DFT results

SOGGA gives O in #136 (P = 4 GPa) a strong optical absorption onset E_onset at 10 μm⁻¹ of 6.034 eV, a R at 589 nm of 4.243 %, a 589 nm refractive index of 1.519, an extinction coefficient at 589 nm of 0.000, a 193 nm refractive index of 2.005 and an extinction coefficient at 193 nm of 0.611. As measured, O2 (solid) at ambient pressure has a refractive index of 1.25 (4 K).
PBEsol gives Cs1 Gd1 Se2 in #166 a compression modulus of 37 GPa.
r²SCAN+U predicts that Fe1 Nb1 O4 in #12 has a 3d orbital population per Fe atom (occupied states) of 5.6, a centre of gravity of the occupied Fe 3d states with respect to the top of the valence band of -5.49 eV, a 4d orbital population per Nb atom (occupied states) of 2.5, a centre of gravity of the occupied Nb 4d states with respect to the top of the valence band of -3.73 eV, a 2p orbital population per O atom (occupied states) of 5.0 and a centre of gravity of the occupied O 2p states with respect to the top of the valence band of -2.55 eV.
rVV10 gives Mo1 O4 S4 W3 in #6 (ε = -3% along [100], all other strain components zero) a lowest optical phonon frequency at Γ (imaginary shown as negative) of 18.23 cm⁻¹.